DFT results

Sr2NiCu [R3m] (on the lattice of Sr2AuCu) was studied in DFT-r2SCAN (remark: doubtful), where its average band velocity magnitude at E_F equals 3.857 10⁵ m/s, its intraband plasma energy for polarisation parallel to the c axis equals 3.479 eV and its ρλ product along [001] equals 23.41 10⁻¹⁶ Ω m².

L10 AuCu (+1.6% strain along the [110] axis, no transverse cell relaxation) was studied in WC (remark: doubtful), where its average band velocity magnitude at E_F equals 9.398 10⁵ m/s.

Within DFT-r2SCAN, CdGa [P-6m2, #187] (remark: doubtful) is found to have an average band velocity magnitude at E_F of 12.53 10⁵ m/s.

MnRh2Ti [Fm-3m, #225] (in the MnRh2Ga lattice) was studied in DFT-r2SCAN (remark: doubtful), where its average band velocity magnitude at E_F equals 3.727 10⁵ m/s.

ZrSe [P4/nmm, #129] was studied in DFT (LDA) (remark: doubtful), where its average band velocity magnitude at E_F equals 3.366 10⁵ m/s.

ZrPo [P63/mmc, #194] was studied in DFT-PBEsol (remark: doubtful), where its average band velocity magnitude at E_F equals 3.571 10⁵ m/s.

Pd2AuIn [P4/mmm] was studied in optPBE-vdW (remark: doubtful), where its average band velocity magnitude at E_F equals 5.115 10⁵ m/s.

Within DFT-HSE06, Sn3Ga [Pm-3m, #221] (remark: doubtful) is found to have an average band velocity magnitude at E_F of 9.226 10⁵ m/s.

Pt3Al [P-6m2, #187] was studied in r²SCAN-L (remark: doubtful), where its average band velocity magnitude at E_F equals 6.679 10⁵ m/s.

HfAuCuIn [F-43m] (on the lattice of HfPdCuIn) was studied in vdW-DF3-opt2 (remark: doubtful), where its average band velocity magnitude at E_F equals 7.105 10⁵ m/s.

Within DFT (LDA), TiTaWRh [F-43m, #216] is found to have an average band velocity magnitude at E_F of 3.909 10⁵ m/s.

Within DFT (LDA), AgCu3 [Pmmm] (remark: doubtful) is found to have an average band velocity magnitude at E_F of 9.574 10⁵ m/s.

Within DFT (LDA), CsCl-type FeSi (remark: doubtful) is found to have an average band velocity magnitude at E_F of 1.771 10⁵ m/s.

Within DFT-PBEsol, NiAs-type ScTe [P63/mmc, #194] (-0.5% (10-10) biaxial strain) (remark: doubtful) is found to have an average band velocity magnitude at E_F of 3.152 10⁵ m/s.

Al2ScSn [P4/mmm] (on the lattice of Mg2ScSn) was studied in DFT (LDA) (remark: doubtful), where its average band velocity magnitude at E_F equals 5.604 10⁵ m/s.